VGaF6 in R-3 was studied in DFT (PBEsol), where its unit cell volume (hexagonal axes, 24 atoms) equals 292.2 Å³ and its volume per atom equals 12.18 Å³. Zn2OCl2 in Fddd was studied in r2SCAN meta-GGA, where its unit cell volume equals 676.4 Å³ and its number of atoms in the cell equals 40. Within DFT (PBEsol), Rb₃AsSe₄ in I-43m, no. 217 is found to have a unit cell volume (16 atoms) of 545.9 Å³ and a volume per atom of 34.12 Å³. hexagonal nickel selenide was studied in DFT (PBEsol), where its unit cell volume equals 58.95 Å³ and its number of formula units Z equals 2. Within DFT (PBEsol), Rb2AgMnF6 in Fm-3m is found to have a unit cell volume (Z = 4) of 629.2 Å³ and a volume per atom of 15.73 Å³. Mg₂YZn₃ in P4/mmm, no. 123 was studied in DFT-LDA, where its unit cell volume (Z = 1) equals 106.9 Å³. Pd₆Au₂O₉ in P-1, no. 2 was studied in r2SCAN meta-GGA, where its unit cell volume equals 446.4 Å³ and its number of formula units Z equals 2. LiAcSi in P6₃/mmc, no. 194 was studied in r2SCAN meta-GGA, where its unit cell volume (6 atoms) equals 154.5 Å³. Hg₄Te₃S in P-4m2, no. 115 was studied in r2SCAN meta-GGA, where its unit cell volume equals 263.2 Å³ and its number of formula units Z equals 1. Within DFT-LDA, GeSi₅ in P3m1, no. 156 is found to have a unit cell volume (Z = 1) of 119.4 Å³. Rb₂LiRhBr₆ in Fm-3m, no. 225 was studied in r2SCAN+rVV10, where its unit cell volume (40 atoms) equals 1120 Å³. Within PET-OMAD-S (machine-learned potential), K₄AuBr₂Cl in P2/m, no. 10 is found to have a unit cell volume (8 atoms) of 275.1 Å³.